Computed values

Cr5B3 in I4/mcm / BLYP / local spin moment on Cr 0.00 μ_B
TlCr5Se8 in C2/m / LAK / local spin moment on Cr 2.99 μ_B